We ran r²SCAN on FeAl2S4 in I-42m and found that its net magnetic moment is 0.00 μB per formula unit.
When Cl3KMn in Pnma is calculated with r2SCAN+rVV10, the net magnetisation per formula unit is 0.00 μB.
We ran HSE on MgCdSi2As4 in I-4 and found that its magnetic moment is 0.00 μB per formula unit.
When beta-LiO5PV is calculated with r2SCAN+U, the net magnetic moment is 0.00 μB/formula unit.
When Al2Co3Mn in P4/mmm is calculated with r²SCAN, the total spin moment is 0.00 μB per formula unit.
When NdPt2Zn3 in P6/mmm is calculated with PBEsol+SOC (remark: another spin order may be lower), the total spin moment is 3.46 μB/formula unit.
When As2CoCuPd2 in P-4m2 is calculated with GGA-PBEsol, the magnetic moment is 0.30 μB/formula unit.
We ran r²SCAN on Ag2Al3Co in P4/mmm (remark: another spin order may be lower) and found that its total magnetic moment is 0.88 μB per formula unit.